Simulation summary

According to r²SCAN, BaPtWO₆ (space group P312) has an incompressibility of 99 GPa.
According to r²SCAN, SrSc₂Pt₃ (space group P4/mmm) has an incompressibility of 104 GPa.